1. La2MgIn8 (space group P4/mmm): r2SCAN with the coupling to phonons Sommerfeld constant from r2SCAN with any spin-orbit coupling correction included 19.45 mJ/(mol K²)
2. Ca2N (space group R-3m): r2SCAN with the coupling to phonons Sommerfeld constant from r2SCAN with any spin-orbit coupling correction included 2.05 mJ/(mol K²)
3. Ba3Al3Ge2Si (space group P-62m), spin-orbit: if heavy: r2SCAN with the coupling to phonons Sommerfeld constant from r2SCAN with any spin-orbit coupling correction included 23.02 mJ/(mol K²)
4. Ta4N5 (space group I4/m): Eliashberg theory (on r2SCAN's linear response, with PBEsol's spin-orbit correction) Sommerfeld constant from r2SCAN with any spin-orbit coupling correction included 8.57 mJ/(mol K²), anisotropic Migdal–Eliashberg critical temperature T_c (r²SCAN, SOC-corrected where applicable) 12.4 K, electron-phonon mass enhancement parameter λ 1.49, isotropic Eliashberg T_c 11.6 K, superconducting gap variation across the Fermi surface (r2SCAN, SOC-corrected where applicable) 77 %, London magnetic penetration depth of the defect-free crystal (r2SCAN plus any SOC correction) 59 nm
5. Sc3GaO (space group Pm-3m), spin-orbit: if heavy: r2SCAN with the coupling to phonons Sommerfeld constant from r2SCAN with any spin-orbit coupling correction included 9.59 mJ/(mol K²)
6. Hf4Ta3Mo4Os (space group Amm2): Eliashberg theory (on r2SCAN's linear response, with PBEsol's spin-orbit correction) Sommerfeld constant from r2SCAN with any spin-orbit coupling correction included 15.10 mJ/(mol K²), anisotropic Migdal–Eliashberg critical temperature T_c (r²SCAN, SOC-corrected where applicable) 0.0 K, r2SCAN e-ph coupling parameter λ (incl. SOC correction, if any) 0.26, superconducting critical temperature T_c (isotropic Migdal–Eliashberg, r2SCAN, with any spin–orbit coupling correction) 0.0 K, λ × mean-squared phonon energy 88 meV², logarithmic average phonon frequency ω_log in r2SCAN, including any spin-orbit correction 16.0 meV
7. CaNb2CN2 (space group P6_3/mmc), spin-orbit: if heavy: r2SCAN with the coupling to phonons Sommerfeld constant from r2SCAN with any spin-orbit coupling correction included 4.42 mJ/(mol K²)
8. Zr8N9 (space group P-31m), spin-orbit: if heavy: r2SCAN with the coupling to phonons Sommerfeld constant from r2SCAN with any spin-orbit coupling correction included 16.31 mJ/(mol K²)
9. Sc2Zn15Al2 (space group R-3m): r2SCAN with the coupling to phonons Sommerfeld constant from r2SCAN with any spin-orbit coupling correction included 11.81 mJ/(mol K²)
10. Sc5SiSe5 (space group Cm), spin-orbit: if heavy: r2SCAN with the coupling to phonons Sommerfeld constant from r2SCAN with any spin-orbit coupling correction included 7.73 mJ/(mol K²)
11. Sc3Ni2Si3 (space group Cmcm): r2SCAN with the coupling to phonons Sommerfeld constant from r2SCAN with any spin-orbit coupling correction included 6.76 mJ/(mol K²)
12. TiAl7 (space group P4/nmm), spin-orbit: if heavy: r2SCAN with the coupling to phonons Sommerfeld constant from r2SCAN with any spin-orbit coupling correction included 10.67 mJ/(mol K²)
13. Ba2LaO3 (space group Immm): r2SCAN with the coupling to phonons Sommerfeld constant from r2SCAN with any spin-orbit coupling correction included 5.46 mJ/(mol K²)
14. AlB2 (space group P6/mmm): r2SCAN with the coupling to phonons Sommerfeld constant from r2SCAN with any spin-orbit coupling correction included 1.22 mJ/(mol K²)
15. Au3TiTe4 (space group P-43m): Eliashberg theory (on r2SCAN's linear response, with PBEsol's spin-orbit correction) Sommerfeld constant from r2SCAN with any spin-orbit coupling correction included 23.13 mJ/(mol K²), anisotropic Migdal–Eliashberg critical temperature T_c (r²SCAN, SOC-corrected where applicable) 2.2 K, electron-phonon mass enhancement parameter λ 0.75, isotropic Eliashberg T_c 2.1 K, London magnetic penetration depth of the defect-free crystal (r2SCAN plus any SOC correction) 112 nm, r2SCAN superconducting coherence length in the clean limit, including any spin-orbit correction 110 nm
16. Mg2CoB6 (space group Pmma), spin-orbit: if heavy: r2SCAN with the coupling to phonons Sommerfeld constant from r2SCAN with any spin-orbit coupling correction included 4.43 mJ/(mol K²)
17. LuHfN2 (space group R-3m): Eliashberg theory (on r2SCAN's linear response, with PBEsol's spin-orbit correction) Sommerfeld constant from r2SCAN with any spin-orbit coupling correction included 2.84 mJ/(mol K²), anisotropic Migdal–Eliashberg critical temperature T_c (r²SCAN, SOC-corrected where applicable) 1.4 K, electron-phonon mass enhancement parameter λ 0.457, superconducting critical temperature T_c (isotropic Migdal–Eliashberg, r2SCAN, with any spin–orbit coupling correction) 1.4 K, London magnetic penetration depth of the defect-free crystal (r2SCAN plus any SOC correction) 36 nm, r2SCAN superconducting coherence length in the clean limit, including any spin-orbit correction 704 nm
18. Zr4Zn2O (space group C2/m): r2SCAN with the coupling to phonons Sommerfeld constant from r2SCAN with any spin-orbit coupling correction included 26.49 mJ/(mol K²)
19. SrMg3Ga (space group P2_1/m): r2SCAN with the coupling to phonons Sommerfeld constant from r2SCAN with any spin-orbit coupling correction included 7.15 mJ/(mol K²)